DFT results

Task: estimate the r2SCAN+DMFT at 600 K with a fixed double counting, paramagnetic, with an assumed rate for phonons result for Fe3Si in Pm-3m.
Answer: DMFT-calculated dc resistivity in the PM phase at 600 K 85 μΩ-cm